DFT results

formula & space group & functional & remark & result \\
\hline
Fe2Pt3Ni2 & C2/m & DFT (PBEsol) & another spin order may be lower & net moment per formula unit 8.03 μB \\
Cu2ZnTiS2Se2 & Ama2 & HSE06 hybrid DFT & - & total spin moment per formula unit 0.3 μB \\
FePtPd2Ni4 & P4mm & DFT (PBEsol) & another spin order may be lower & net magnetic moment 6.42 μB/formula unit \\
ZnNH & Pca21 & rev-vdW-DF2 & - & magnetic moment 0.00 μB per formula unit \\
Fe2Sn3S6 & P31m & r2SCAN meta-GGA & - & magnetic moment 0.00 μB per formula unit \\
UPt3 & P63/mmc & r2SCAN meta-GGA & - & total magnetic moment per formula unit 1.88 μ_B \\
orthorhombic BaF2 & - & HSE06 hybrid DFT & - & total magnetic moment per formula unit 0.00 μB \\
Mg3NiO4 & Pm-3m & r2SCAN+U+rVV10 & - & net moment per formula unit 0.00 μB \\
ZrMn6GaPb5 & P-6m2 & r2SCAN meta-GGA & not the ground state & total magnetic moment per formula unit 17.99 μ_B \\
Rh4GeSb3 & Pm & r2SCAN meta-GGA & - & total spin moment 0.00 μB/formula unit \\
Ba3Ca2Si2N6 & C2/c & r2SCAN meta-GGA & - & total spin moment 0.00 μB per formula unit \\
TaVGe2 & R-3m & TPSS & not the ground state & net moment per formula unit 1.11 μB \\
EuZn2SiGe & Cmcm & mBEEF & another spin order may be lower & magnetic moment per formula unit 7.00 μB \\
NbPS & Immm & DFT (PBE) & - & net magnetic moment 0.00 μB per formula unit \\
TlMnCl4 & P-1 & r2SCAN meta-GGA & - & total spin moment 4.00 μB per formula unit \\
SrSn2O3 & Pcca & r2SCAN+rVV10 & - & total magnetic moment 0.00 μB per formula unit \\
CdGeI4 & P-3m1 & r2SCAN+rVV10 & - & total magnetization 0.00 μB per formula unit \\
KCu2Ni2S3 & Pmm2 & r2SCAN meta-GGA & the magnetic order is undecided & magnetic moment 2.39 μB/formula unit \\
Re2S3Te & P3m1 & DFT (PBEsol) & - & total spin moment 0.00 μB/formula unit \\
Ag2Ba9As2S7 & R-3m & DFT (PBE) & - & magnetic moment per formula unit 0.00 μB \\
RbIO3 & R3m & r2SCAN meta-GGA & - & total spin moment 0.00 μB/formula unit \\
PuTa2O7 & C2/m & r2SCAN+U & - & total magnetization 4.0 μB per formula unit \\
HgGa4As4Se & R3m & HSE06+D3 & - & net moment 0.00 μB/formula unit \\
VPd7 & Fm-3m & HSE06 hybrid DFT & another spin order may be lower & total spin moment per formula unit 1.07 μB \\
NaAl(CO3)2 & C2/c & r2SCAN+rVV10 & - & magnetic moment 0.00 μB/formula unit \\
Ba2AuSn16 & C2/m & r2SCAN meta-GGA & - & magnetic moment per formula unit 0.00 μB \\
full-Heusler Co2MnGa & - & LDA+SOC & - & magnetic moment 4.06 μB per formula unit \\
CaFeO2 & P4/mmm & DFT (PBEsol) & other calculations of this phase find no net moment & total magnetic moment 2.78 μB/formula unit \\
Co3Ru & P-6m2 & WC & other calculations of this phase find no net moment & total magnetic moment 4.00 μB per formula unit \\
CsVI6 & F-43m & optPBE-vdW & - & magnetic moment 0.33 μB per formula unit \\
Sc5P3 & P6_3/mcm & r2SCAN meta-GGA & the magnetic order is undecided & total magnetic moment 0.00 μB/formula unit \\
Y2CdTe & Cmcm & r2SCAN meta-GGA & the magnetic order is undecided & magnetic moment 0.19 μB per formula unit \\